| crystal | symmetry | theory | ΔH_f [eV atom⁻¹] |
|---|---|---|---|
| orthorhombic Bi3Na4Pb | Pmma, No. 51 | r²SCAN+rVV10 | -0.34 |